Simulation summary

monoclinic Hf2TiS3Se2Te (Cm, no. 8) by rVV10 => unit cell volume (18 atoms) 438.9 Å³
tetragonal Pd3Ag2 (P4/mmm, no. 123) by PET-OMat-S (machine-learned potential) => unit cell volume 162.3 Å³, number of formula units Z 2
Ba2AgSb (R3m) by WC => unit cell volume (hexagonal axes, 12 atoms) 495.2 Å³
orthorhombic Mg5Al3 (Amm2, no. 38) by SevenNet-l3i5 (machine-learned potential) => unit cell volume 321.3 Å³, number of atoms in the cell 16, volume per atom 20.08 Å³
tetragonal V6W3Zn (P4/mmm, no. 123) by DFT (r2SCAN) => unit cell volume 141.5 Å³, number of atoms in the cell 10
monoclinic CaIn2TeS3 (C2, no. 5) by hybrid DFT (HSE06) => unit cell volume 399.3 Å³, number of atoms in the cell 14
stannite-type Cu2ZnGeSe4 by HSEsol => unit cell volume 340.8 Å³, number of atoms in the cell 16
rocksalt YN by DFT-PBE => unit cell volume (8 atoms) 118.0 Å³
NaMn3O6 (Cmcm) by DFT (r2SCAN) => unit cell volume 488.4 Å³, number of formula units Z 4
rhombohedral Sn3Ge3Pb4 (R3m, no. 160) by hybrid DFT (HSE06) => unit cell volume (hexagonal axes, 30 atoms) 1012 Å³
monoclinic KSbS2 (C2/c, no. 15) by DFT-PBEsol => unit cell volume 458.7 Å³, number of atoms in the cell 16
tetragonal CaRhAl4Si2 (P4/mmm, no. 123) by PET-OMAD-S (machine-learned potential) => unit cell volume 141.0 Å³, number of atoms in the cell 8, volume per atom 17.63 Å³
monoclinic Hf2ZrIr6Pt3 (C2/m, no. 12) by PET-OMat-S (machine-learned potential) => unit cell volume 379.8 Å³, number of atoms in the cell 24
tetragonal CaMg12 (I4/mmm, no. 139) by DFT (r2SCAN) => unit cell volume (Z = 2) 632.6 Å³
orthorhombic Sr2MnF6 (Cmce, no. 64) by SevenNet-0 (machine-learned potential) => unit cell volume (36 atoms) 569.9 Å³, volume per atom 15.83 Å³
Co3Pd2 (I4/mmm) by DFT (r2SCAN) => unit cell volume 126.8 Å³, number of atoms in the cell 10
K4HF3 (Pm-3m) by DFT (r2SCAN) => unit cell volume 155.2 Å³, number of atoms in the cell 8, volume per atom 19.40 Å³
orthorhombic Ga3AlPSb3 (Pmm2, no. 25) by PET-MAD-S 1.6 (machine-learned potential) => unit cell volume (8 atoms) 213.1 Å³
cubic Ti3MnN (Pm-3m, no. 221) by DFT (r2SCAN) => unit cell volume (Z = 1) 69.65 Å³, volume per atom 13.93 Å³
Si3C (Pmn21) by MEAM (force field) => unit cell volume (Z = 2) 121.1 Å³
tetragonal SrHfN2 (P4/nmm, no. 129) by hybrid DFT (HSE06) => unit cell volume 133.3 Å³, number of atoms in the cell 8, volume per atom 16.66 Å³
Ba2CuAsS (P63/mmc) by DFT (r2SCAN) => unit cell volume 281.9 Å³, number of formula units Z 2
monoclinic Mg35Mn4GeO40 (Cm, no. 8) by r²SCAN+U => unit cell volume 1533 Å³, number of atoms in the cell 160, volume per atom 9.580 Å³
ZrP2O6F2 (P-3m1) by r²SCAN+D3(BJ) => unit cell volume (11 atoms) 149.9 Å³
monoclinic TaNb3P3N (Pm, no. 6) by DFT (r2SCAN) => unit cell volume 117.5 Å³, number of formula units Z 1, volume per atom 14.68 Å³
UTa4Si3 (I4/mcm) by DFT-PBE => unit cell volume 534.4 Å³, number of formula units Z 4
SrNi4P2 (R-3m) by DFT (r2SCAN) => unit cell volume (hexagonal axes) 302.2 Å³, number of formula units Z 3, volume per atom 14.39 Å³
Tl6AsCl3 (R-3c) by r²SCAN+rVV10 => unit cell volume (hexagonal axes) 1931 Å³, number of atoms in the cell 60
orthorhombic AuBSe2 (Pna2_1, no. 33) by hybrid DFT (HSE06) => unit cell volume (16 atoms) 315.4 Å³, volume per atom 19.71 Å³
tetragonal TiWAl6 (P4/mmm, no. 123) by r²SCAN+SOC => unit cell volume 121.1 Å³, number of formula units Z 1, volume per atom 15.13 Å³
rhombohedral C (R-3m, no. 166) by rev-vdW-DF2 => unit cell volume (hexagonal axes, 12 atoms) 107.1 Å³, volume per atom 8.928 Å³
Ge2BiTaO6 (P1) by rev-vdW-DF2 (remark: doubtful: the cells may differ in a second way, such as a distortion that only some of them made, so their differences needn't come from the stated change) => unit cell volume 166.6 Å³, number of atoms in the cell 10